C₈H₇Cl₂N₃S [P-1, no. 2] | r²SCAN+rVV10 | average Bader volume of C 9.7 Å³ | average Bader volume of H 5.0 Å³ | average Bader volume of N 14.2 Å³ | average Bader volume of S 30.3 Å³ | average Bader volume of Cl 30.6 Å³